Simulation summary

Ba6HfO8 (Fm-3m) by revPBE0+SOC → cell volume 1260 Å³, number of atoms in the cell 60, volume per atom 20.99 Å³
NaTaTe₂ (P2₁/m) by r2SCAN+rVV10 → cell volume (8 atoms) 199.3 Å³
ordered TiPtSn₀.₇₅Si₀.₂₅ (Amm2) by PET-OMAD-S (machine-learned potential) → cell volume 448.6 Å³, number of atoms in the cell 24, volume per atom 18.69 Å³
SrZrSe₃ (Pnma) by PET-OMAD-S (machine-learned potential) → cell volume (Z = 4) 498.6 Å³